Sc₂AlGa [P4/mmm] by r²SCAN → volume of the conventional unit cell (4 atoms) 75.62 Å³
Ag₄(SO₄)Te [P2₁3] by r²SCAN → volume of the conventional unit cell 668.0 Å³, number of atoms in the cell 40, volume per atom 16.70 Å³
Sr₂BN₂Br [R-3m] by PBEsol → volume of the conventional unit cell (hexagonal axes) 382.1 Å³, number of atoms in the cell 18
Ga3AlP3Sb [Amm2] by PBEsol → volume of the conventional unit cell 355.2 Å³, number of formula units Z 2, volume per atom 22.20 Å³
Sc6O [P-31m] by SCAN+rVV10 → volume of the conventional unit cell (7 atoms) 145.7 Å³, volume per atom 20.82 Å³
CaPtAuAl₂ [Fmm2] by PBEsol → volume of the conventional unit cell 384.9 Å³, number of formula units Z 4
TaNiCu2 [P4mm] by MACE-MPA-0 (machine-learned potential) (remark: doubtful: it relaxed to a cell whose proportions differ from the given one's by over 8%) → volume of the conventional unit cell (4 atoms) 53.27 Å³
V2Co3Ni [C2] by TM (remark: doubtful) → volume of the conventional unit cell 133.4 Å³, number of atoms in the cell 12
SnSi₂Ge₃ [P3m1] by PBEsol → volume of the conventional unit cell (6 atoms) 142.1 Å³, volume per atom 23.68 Å³
Be2GeSiAsP3 [P1] by r²SCAN → volume of the conventional unit cell 140.9 Å³, number of formula units Z 1
YNi₃ZnAl [P2/m] by r²SCAN → volume of the conventional unit cell 87.12 Å³, number of atoms in the cell 6, volume per atom 14.52 Å³
Cd3MgO4 [Cmmm] by PBEsol → volume of the conventional unit cell (16 atoms) 195.4 Å³